crystal  symmetry  theory  result
Al4SrBaS8  C222, orthorhombic  DFT-r2SCAN  unit cell volume 692.1 Å³; number of formula units Z 2; volume per atom 24.72 Å³
Fe3Si2O9H4  P31m, trigonal  r²SCAN+U  volume of the conventional unit cell 186.5 Å³; number of atoms in the cell 18